First-principles data

Task: estimate the r2SCAN+rVV10 result for RuSi2O7 (P2).
Answer: volume of the conventional unit cell 1049 Å³ and number of atoms in the cell 80

Q: What does r²SCAN give for CrCo<sub>2</sub>Os (Cmcm, no. 63)?
A: The volume of the unit cell is 190.7 Å³ and the number of atoms in the cell is 16.

Q: What does r²SCAN give for Cd2SnGeAs4 (Fmm2)?
A: The conventional cell volume is 859.2 Å³ and the number of formula units Z is 4.

Task: estimate the r²SCAN result for Ba<sub>4</sub>SrO<sub>4</sub> (R-3m, no. 166).
Answer: cell volume (hexagonal axes) 645.6 Å³ and number of atoms in the cell 27